Within r²SCAN, In$_4$Pd$_2$LaCa in Amm2 is found to have a Ca 3d contribution to N(E$_F$) in states per eV per Ca atom of 0.30, a La 5d contribution to N(E$_F$) in states per eV per La atom of 0.80, a La 4f contribution to N(E$_F$) in states per eV per La atom of 0.075, a Pd 4d contribution to N(E$_F$) in states per eV per Pd atom of 0.13, an In 5s contribution to N(E$_F$) in states per eV per In atom of 0.064 and an In 5p contribution to N(E$_F$) in states per eV per In atom of 0.39.
Within r2SCAN+rVV10, KGaGeTe3 in Cmcm is found to have a Ga 4s contribution to N(E$_F$) in states per eV per Ga atom of 0.008, a Ga 4p contribution to N(E$_F$) in states per eV per Ga atom of 0.005, a Ge 4s contribution to N(E$_F$) in states per eV per Ge atom of 0.019, a Ge 4p contribution to N(E$_F$) in states per eV per Ge atom of 0.013, a Te 5s contribution to N(E$_F$) in states per eV per Te atom of 0.00 and a Te 5p contribution to N(E$_F$) in states per eV per Te atom of 0.021.
Within r²SCAN, FeNi14As in P4/mmm is found to have a Fe 3d contribution to N(E$_F$) in states per eV per Fe atom of 0.41, a Ni 3d contribution to N(E$_F$) in states per eV per Ni atom of 1.22, an As 4s contribution to N(E$_F$) in states per eV per As atom of 0.074 and an As 4p contribution to N(E$_F$) in states per eV per As atom of 0.26.
CaIrP in Pmc21 was studied in r²SCAN, where its Ca 3d contribution to N(E$_F$) in states per eV per Ca atom equals 0.23, its Ir 5d contribution to N(E$_F$) in states per eV per Ir atom equals 0.59 and its P 3p contribution to N(E$_F$) in states per eV per P atom equals 0.48.
W$_2$Ti in I4/mmm was studied in r²SCAN, where its Ti 3d contribution to N(E$_F$) in states per eV per Ti atom equals 0.84 and its W 5d contribution to N(E$_F$) in states per eV per W atom equals 0.81.
Within r²SCAN, BFe4Tm in P6/mmm is found to have a Tm 5d contribution to N(E$_F$) in states per eV per Tm atom of 0.25, a Fe 3d contribution to N(E$_F$) in states per eV per Fe atom of 0.35 and a B 2p contribution to N(E$_F$) in states per eV per B atom of 0.19.
MnCu$_2$Cs$_3$Cl$_9$ in P$\bar{3}$m1 was studied in r2SCAN+U+rVV10, where its Cu 3d contribution to N(E$_F$) in states per eV per Cu atom equals 0.43, its Mn 3d contribution to N(E$_F$) in states per eV per Mn atom equals 0.23 and its Cl 3p contribution to N(E$_F$) in states per eV per Cl atom equals 0.14.
Within r²SCAN, Ni$_2$IrPdSi$_2$ in P4mm is found to have a Ni 3d contribution to N(E$_F$) in states per eV per Ni atom of 0.43, an Ir 5d contribution to N(E$_F$) in states per eV per Ir atom of 0.47, a Pd 4d contribution to N(E$_F$) in states per eV per Pd atom of 0.10 and a Si 3p contribution to N(E$_F$) in states per eV per Si atom of 0.19.